## Ho5CuS4 [C2/m, monoclinic], temperature: 300, mass of: S, mass: 126.0
Boltzmann equation in the hybrid HSE06, with S's mass set to 126 results
mean width of the phonons, as a share of their frequency, at 300 K by the Boltzmann equation in HSE06, with one element's mass changed: 0.70 %
share of the lattice thermal conductivity that is tunnelling between modes at 300 K by the Boltzmann equation in HSE06, with one element's mass changed: 2.29 %
share of the heat-carrying phonons' scattering that is by four-phonon collisions at 300 K by the Boltzmann equation in HSE06, with one element's mass changed: 7.2 %
free path beyond which half of the heat is carried at 300 K by the Boltzmann equation in HSE06, with one element's mass changed: 43.5 nm